Simulation summary

* Pd7Cu2 [C2/m]: r²SCAN bulk modulus 179 GPa
* AsMgO6Pt [P-31c]: r²SCAN bulk modulus 147 GPa
* Au4Mg2Pd [I4/mmm]: r²SCAN bulk modulus 113 GPa
* F7Fe6O5 [P1]: r²SCAN+U bulk modulus 146 GPa
* Fe5Al4Si [C2/m]: r²SCAN bulk modulus 100 GPa
* Co2F8SrZn [P2/m]: r²SCAN+U bulk modulus 61 GPa
* Mg14Rh6IrCu21 [P1]: r²SCAN bulk modulus 119 GPa
* MgScSe2 [P-3m1]: r²SCAN bulk modulus 76 GPa